DFT results

| compound | symmetry | method | result |
|---|---|---|---|
| tetragonal AlAsPTl | I41md | GGA-PBEsol | conventional cell volume (16 atoms) 325.8 Å³ |
| hexagonal Al2Pd3Y3 | P63/mcm | r2SCAN meta-GGA | conventional cell volume 324.8 Å³; number of atoms in the cell 16; volume per atom 20.30 Å³ |
| monoclinic Al2As2Ga2PSb | P2 | vdW-DF3-opt2 | conventional cell volume 190.9 Å³; number of formula units Z 1 |
| orthorhombic GeHf2SiTi | Pmc21 | GGA-PBEsol | conventional cell volume 171.6 Å³; number of formula units Z 2 |
| monoclinic BiISe | P21/m | optPBE-vdW | conventional cell volume 226.5 Å³; number of atoms in the cell 6; volume per atom 37.75 Å³ |
| orthorhombic Ni3Pd | Pmmm | DFT-LDA | conventional cell volume 44.79 Å³; number of formula units Z 1 |
| YSc2InO | P4/mmm | r2SCAN meta-GGA | conventional cell volume (5 atoms) 94.75 Å³ |
| tetragonal Ca2CdIr4Si3 | P-4m2 | GGA-PBEsol | conventional cell volume 173.6 Å³; number of atoms in the cell 10 |
| rhombohedral Al2FKO6Sb2 | R32 | r2SCAN meta-GGA | conventional cell volume (hexagonal axes, 36 atoms) 636.8 Å³; volume per atom 17.69 Å³ |
| cubic In8Ni3Pd | Pm-3m | DFT-LDA | conventional cell volume 229.6 Å³; number of atoms in the cell 12 |
| AuS | Fm-3m | MACE-MPA-0 (machine-learned potential) | conventional cell volume (Z = 4) 146.5 Å³ |
| tetragonal Cu2Si2Y | I4/mmm | r2SCAN meta-GGA | conventional cell volume (Z = 2) 155.9 Å³ |
| Na2MnSe3 | C2/m | r2SCAN meta-GGA | conventional cell volume (Z = 4) 527.8 Å³ |
| triclinic La3NbO14TaY3 | P1 | r2SCAN meta-GGA | conventional cell volume (Z = 1) 308.4 Å³; volume per atom 14.02 Å³ |
| trigonal LiN2ScZn | P3m1 | r²SCAN+rVV10 | conventional cell volume (5 atoms) 50.60 Å³ |
| Sn3PbF12 | P4/mmm | r2SCAN meta-GGA | conventional cell volume (16 atoms) 343.7 Å³ |
| orthorhombic Nb5Si2 | Fmmm | r2SCAN meta-GGA | conventional cell volume 1399 Å³; number of atoms in the cell 84 |
| triclinic C15Hf8N32Si | P1 | r²SCANh | conventional cell volume (Z = 1) 917.3 Å³ |
| monoclinic LuO6SbZn2 | C2/m | MACE-MPA-0 (machine-learned potential) | conventional cell volume (20 atoms) 240.0 Å³ |
| Pb4S3Te | C2/m | r2SCAN meta-GGA | conventional cell volume 456.6 Å³; number of atoms in the cell 16 |
| B3 BeSe | - | PET-OMat-S (machine-learned potential) | conventional cell volume 139.0 Å³; number of formula units Z 4 |
| orthorhombic CdO4Zn3 | Imm2 | SevenNet-0 (machine-learned potential) | conventional cell volume (16 atoms) 207.6 Å³; volume per atom 12.97 Å³ |
| monoclinic LuPaRh2 | P21/c | GGA-PBEsol | conventional cell volume 314.9 Å³; number of atoms in the cell 16; volume per atom 19.68 Å³ |
| rhombohedral C2FeN3Ti4 | R3m | GFN1-xTB (tight binding) | conventional cell volume (hexagonal axes) 258.6 Å³; number of formula units Z 3; volume per atom 8.621 Å³ |